Computed values

TbRh₂Ge₂ (I4/mmm) was studied in MVS (remark: other calculations of this phase find no net moment), where its magnetic moment equals 6.27 μB per formula unit. strontium sulfoapatite (Sr₁₀(PO₄)₆S) was studied in r2SCAN, where its magnetic moment equals 0.00 μB per formula unit. Co3Te8 (R-3) was studied in r2SCAN+rVV10, where its magnetic moment equals 0.93 μB per formula unit. Within PBEsol, Pd₇B₃ (P6₃mc) is found to have a magnetic moment of 0.00 μB per formula unit. Sr2TiRuO6 (P4/mbm) was studied in PBEsol, where its magnetic moment equals 0.00 μB per formula unit. Within B3LYP, A15 Nb₃Sn (Pm3̄n) is found to have a magnetic moment of 0.00 μB per formula unit. Within BEEF-vdW, FePt6Cu (I4/mmm) is found to have a magnetic moment of 0.00 μB per formula unit. Within r2SCAN, Ba₄Y₃F₁₇ (R3̄) is found to have a magnetic moment of 0.00 μB per formula unit. Within r2SCAN, YZrCo₄ (F4̄3m) is found to have a magnetic moment of 3.58 μB per formula unit. Within r2SCAN, Ruddlesden-Popper Sr₂MoO₄ is found to have a magnetic moment of 0.00 μB per formula unit. Within r2SCAN+rVV10, Ti₂NiB₂ (Cmmm) (remark: the magnetic order is undecided) is found to have a magnetic moment of 0.00 μB per formula unit. Within PBEsol+SOC, Y₂Co₄In₃ (P3̄m1) (remark: another spin order may be lower) is found to have a magnetic moment of 3.05 μB per formula unit.